First-principles data

r²SCAN predicts that Cu3Ag (space group R-3m) has a Re(ε) at 633 nm of -12 and an imaginary part of the relative permittivity at 633 nm of 6.6. r2SCAN+U gives CaZn2MnF8 (space group I-4) a Mn quadrupolar coupling magnitude of 0.172 MHz and a highest NQR transition frequency for Mn of 0.052 MHz.